Computed values

Boltzmann equation in PET-MAD (on a structure that the potential relaxed and DFT didn't) predicts that hexagonal Nb3O6Y (P-62m, #189) (temperature: 600) has a mean phonon thermal conductivity κph at 600 K from the Peierls-Boltzmann equation with a learned interatomic potential of 13.40 W m⁻¹ K⁻¹, a largest principal value of the lattice thermal conductivity tensor at 600 K (machine learning interatomic potential, phonon BTE) of 16.10 W m⁻¹ K⁻¹, a κL along the lowest-κ direction at 600 K (MLIP, BTE) of 7.90 W m⁻¹ K⁻¹, a max/min LTC anisotropy at 600 K (MLIP-BTE) of 2.03, an isotopically pure mean κL at 600 K (MLIP, BTE) of 13.40 W m⁻¹ K⁻¹ and a mean relative phonon linewidth at 600 K (BTE, machine-learning potential) of 1.1 %.

Boltzmann equation in PET-MAD (on a structure that the potential relaxed and DFT didn't) gives tetragonal AcO4Ta (I41/a, #88) (temperature: 600) a mean phonon thermal conductivity κph at 600 K from the Peierls-Boltzmann equation with a learned interatomic potential of 1.80 W m⁻¹ K⁻¹, a largest principal value of the lattice thermal conductivity tensor at 600 K (machine learning interatomic potential, phonon BTE) of 1.90 W m⁻¹ K⁻¹, a κL along the lowest-κ direction at 600 K (MLIP, BTE) of 1.70 W m⁻¹ K⁻¹, a max/min LTC anisotropy at 600 K (MLIP-BTE) of 1.18, an isotopically pure mean κL at 600 K (MLIP, BTE) of 1.80 W m⁻¹ K⁻¹ and a mean relative phonon linewidth at 600 K (BTE, machine-learning potential) of 4.8 %.